According to PET-OMat-S+D3(BJ) (machine-learned potential), ordered AlSe0.5S0.5 (space group P2/m, monoclinic) has a cell volume (8 atoms) of 184.3 Å³ and a volume per atom of 23.04 Å³.